Simulation summary

dimolybdenum nitride [Pmm2] | DFT (r2SCAN) (remark: metallic, and in good metals electrons carry most of the heat) | B/G ratio: 4.43 | longitudinal sound velocity vL: 6.62 km s⁻¹ | transverse wave speed cT: 2.76 km s⁻¹ | mean sound velocity vm: 3.12 km s⁻¹ | θD: 406 K | minimum lattice thermal conductivity: 1.3 W m-1 K-1
Rh2MoO6 [P42/mnm], (0 0 1)-oriented surface, 9.0-Å-thick slab | HISS (remark: doubtful) | surface electron affinity χ: 3.41 eV
huntite-type holmium aluminum borate | DFT (r2SCAN) (remark: 4f levels left out) | bandgap pressure coefficient αP: 11.8 meV/GPa | calculated band gap volume deformation potential: -2.33 eV | calculated dE_g^dir/d ln V: -2.30 eV | bulk modulus −V(∂P/∂V): 198 GPa
cerium nickel borocarbide [I4/mmm] | DFT (r2SCAN) | plasma frequency: 4.23 eV | Fermi-surface rms average of vF: 3.44 ×10⁵ m/s | ρλ: 10.1 ×10⁻¹⁶ Ω m² | lowest free-carrier plasma energy: 3.96 eV | max. plasma freq.: 4.35 eV | ρλ product along the best axis: 9.44 ×10⁻¹⁶ Ω m²
Ba5Nb2O10 [Cmc21] | DFT (r2SCAN) | atomic volume: 17.1 A^3/atom
Y2NiCu3 [Pmm2] | DFT (r2SCAN) | lightness (L*): 80 | a* (CIELAB colour): 3 | b*: 2 | CIELAB chroma: 4
BaAl2Si2 [Pnma], conduction electrons | r²SCAN+SOC (remark: The undoped crystal's own electrons and holes change the coefficient by 10 μV/K or more up to 10²⁰ per cm³ at 300 K, up to 10²⁰ at 600 K and up to 10²⁰ at 900 K, and the second set's often at heavier doping and lower temperature too. Those values, of which some even have their sign reversed, hang on the overlap, and on giving electrons and holes the same relaxation time. r2SCAN can close a real gap. HSE06 gives these bands no gap) | thermoelectric power (TEP) at 600 K with doping of 1e+18 per cubic centimetre: -9 μV K⁻¹ | thermoelectric power (TEP) at 600 K with doping of 1e+19 per cubic centimetre: -11 μV K⁻¹ | thermoelectric power (TEP) at 600 K with doping of 1e+20 per cubic centimetre: -27 μV K⁻¹ | thermoelectric power (TEP) at 600 K with doping of 1e+21 per cubic centimetre: -33 μV K⁻¹
potassium antimonide [P63/mmc] | r²SCAN+rVV10 | calculated Eg^dir (with SOC): 0.68 eV; vs measured: band gap 1.1 eV (hexagonal, Na3As type, n-type)
Ba2Ag2Zn [C2/m] | DFT (r2SCAN) | hyperbolic window width: 0.00 eV | average interband contribution to Im(ε) in the 800–2500 nm range: 37
MnInGaAlO6 [Pna21] | DFT (r2SCAN) | shear modulus G: 67 GPa | Young's modulus E: 178 GPa
Y2BiO2 [I4/mmm], Re_Y, 1-in-10 replacement | DFT (r2SCAN) | density of states within about 0.4 eV of the Fermi energy: 0.195 states/eV per atom | spin polarization ratio near the Fermi energy: -15.54 % | net μ_spin per cell: 1.05 μ_B
GdCuO2 [P63/mmc], at 4.5 GPa | BLYP+U | maximum local spin moment: 6.833 μ_B